Calculated properties

- In4Y (space group Imma): DFT-r2SCAN volume of the unit cell 500.6 Å³, number of atoms in the cell 20, volume per atom 25.03 Å³
- LaO4 (space group Pmn2_1): r2SCAN+rVV10 cell volume V (10 atoms) 139.7 Å³, volume per atom 13.97 Å³
- BrCl3Cs2Ge (space group I4mm): WC cell volume V (14 atoms) 466.0 Å³
- HfO4Sn (space group Pca2_1): r2SCAN+rVV10 volume of the unit cell 263.8 Å³, number of formula units Z 4
- Ni2N (dinickel nitride) (space group Pbcn): SevenNet-0 (machine-learned potential) (remark: doubtful: it relaxed to a cell whose proportions differ from the given one's by over 8%) unit cell volume 112.9 Å³, number of formula units Z 4, volume per atom 9.411 Å³
- Ag2BaBi2 (space group P4/nmm): r2SCAN+rVV10 cell volume V 287.9 Å³, number of formula units Z 2
- Au2InNi2Pd (space group P3m1): DFT-r2SCAN (remark: doubtful: this method may have relaxed the cell to another structure than the given one) unit-cell volume 91.12 Å³, number of formula units Z 1
- 2H-gallium phosphide: SCAN unit cell volume 82.02 Å³, number of atoms in the cell 4
- ordered Cs0.5Rb0.5At (space group P4/mmm): DFT-r2SCAN conventional cell volume 199.2 Å³, number of atoms in the cell 4
- Er2OsTc3 (space group P6_3/mmc): DFT-r2SCAN unit cell volume (Z = 2) 213.2 Å³, volume per atom 17.77 Å³
- Sn4Pb2SiC (space group I-4): DFT-HSE06 volume of the unit cell 450.3 Å³, number of formula units Z 2
- GeInSe3 (space group P-31m): rev-vdW-DF2 unit-cell volume (10 atoms) 258.6 Å³
- AgSbSe3 (space group C2/m): DFT-PBEsol unit cell volume 528.5 Å³, number of atoms in the cell 20
- As2K3S8Sm (space group C2/c): HSEsol cell volume V 1542 Å³, number of formula units Z 4
- Zr2WSiS8 (space group P312): r2SCAN+rVV10 volume of the conventional unit cell (Z = 4) 1026 Å³
- Ba3FeO6Rh (space group R-3c): PBE+U unit-cell volume (hexagonal axes, 66 atoms) 1012 Å³
- TiV3 (space group Fm-3m): DFT-PBE cell volume 229.0 Å³, number of atoms in the cell 16
- C2InZr3 MAX phase: DFT-r2SCAN cell volume V 199.7 Å³, number of formula units Z 2
- F4MoRb (space group P2_1/c): r2SCAN+U cell volume V (12 atoms) 198.8 Å³, volume per atom 16.57 Å³
- ordered Al0.5In0.25Ga0.25N (space group Cm): SevenNet-l3i5+D3(BJ) (machine-learned potential) cell volume 380.7 Å³, number of atoms in the cell 32
- BiCdK3MgO6 (space group C2): HSEsol conventional cell volume (Z = 2) 336.1 Å³
- ScAu2P2As (space group P-6m2): PBE+D3(BJ) volume of the conventional unit cell 129.3 Å³, number of atoms in the cell 6
- goslarite (ZnSO4·7H2O): DFT-PBE cell volume 1000 Å³, number of atoms in the cell 108
- CoMoRu2 (space group P-6m2): DFT-PBE unit-cell volume 54.66 Å³, number of atoms in the cell 4